{"formula": "OCl2", "sg": "I41/amd", "case": "at 0.5 GPa", "xc": "HSE06+BSE", "lowest direct exciton binding energy [eV]": 1.530}
{"formula": "layered perovskite Rb2MgF4", "case": "+3% strain applied along the [100] axis", "xc": "HSE06+BSE", "lowest direct exciton binding energy [eV]": 1.560, "energy of the lowest optically active exciton [eV]": 6.979, "index of refraction at 589 nm (excitons included)": 1.501}
{"formula": "PbSnS2", "sg": "P21/c", "case": "sheet, 1 layer", "xc": "G0W0+BSE", "lowest direct exciton binding energy [eV]": 0.568, "energy of the lowest optically active exciton [eV]": 2.195}
{"formula": "ScO2", "sg": "C2/m", "case": "+2.4% biaxial strain in the (001) plane, other dimensions held", "xc": "HSE06+BSE", "lowest direct exciton binding energy [eV]": 0.858, "energy of the lowest optically active exciton [eV]": 4.423, "index of refraction at 589 nm (excitons included)": 2.210}
{"formula": "Mg3Nb2O8", "sg": "R-3m", "case": "on the lattice of Mg3V2O8", "xc": "HSE06+BSE", "lowest direct exciton binding energy [eV]": 1.772, "energy of the lowest optically active exciton [eV]": 4.680, "index of refraction at 589 nm (excitons included)": 1.956}
{"formula": "triberyllium dinitride", "sg": "P63/mmc, No. 194", "case": "+2.4% (0001) biaxial strain, out-of-plane dimension fixed", "xc": "HSE06+BSE", "lowest direct exciton binding energy [eV]": 0.320, "energy of the lowest optically active exciton [eV]": 5.576, "index of refraction at 589 nm (excitons included)": 2.236}
{"formula": "Ba2CaSeO6", "sg": "Fm-3m, No. 225", "xc": "G0W0+BSE", "lowest direct exciton binding energy [eV]": 0.998, "index of refraction at 589 nm (excitons included)": 1.970}
{"formula": "BaB2GeO6", "sg": "R-3, No. 148", "case": "-0.75% strain applied along the [0001] axis", "xc": "HSE06+BSE", "lowest direct exciton binding energy [eV]": 1.010, "index of refraction at 589 nm (excitons included)": 1.858}
{"formula": "KC2N2I", "sg": "C2/m, No. 12", "xc": "HSE06+BSE", "lowest direct exciton binding energy [eV]": 2.001, "energy of the lowest optically active exciton [eV]": 4.385, "index of refraction at 589 nm (excitons included)": 1.749}
{"formula": "K4H2ClBr", "sg": "P2/m, No. 10", "case": "under 2 GPa pressure", "xc": "G0W0+BSE", "lowest direct exciton binding energy [eV]": 1.115, "energy of the lowest optically active exciton [eV]": 5.726, "index of refraction at 589 nm (excitons included)": 1.683}
{"formula": "strontium dioxide", "sg": "Cmcm, No. 63", "case": "biaxial ε∥ = +1%, (001) plane", "xc": "HSE06+BSE", "lowest direct exciton binding energy [eV]": 2.740}
{"formula": "C2ClNO", "sg": "P-1", "case": "at 0.5 GPa", "xc": "HSE06+BSE", "lowest direct exciton binding energy [eV]": 3.882, "energy of the lowest optically active exciton [eV]": 3.521}
{"formula": "lanthanum orthoniobate", "sg": "P2/c, No. 13", "case": "fixed LuNbO4 cell", "xc": "HSE06+BSE", "remark": "doubtful", "lowest direct exciton binding energy [eV]": 0.812, "index of refraction at 589 nm (excitons included)": 2.303, "expt.": "unstrained LaNbO4 (C2/c): refractive index 2.2 (at 589 nm, greatest principal value)"}
{"formula": "double perovskite Ba2GdSbO6", "xc": "HSE06+BSE", "remark": "doubtful", "lowest direct exciton binding energy [eV]": 0.636, "index of refraction at 589 nm (excitons included)": 1.996}
{"formula": "BSF", "sg": "P21/m", "xc": "evGW+BSE", "lowest direct exciton binding energy [eV]": 1.473, "index of refraction at 589 nm (excitons included)": 1.792}
{"formula": "scandium orthotantalate", "sg": "C2/m, No. 12", "xc": "HSE06+BSE", "lowest direct exciton binding energy [eV]": 0.672, "energy of the lowest optically active exciton [eV]": 5.156, "index of refraction at 589 nm (excitons included)": 2.102}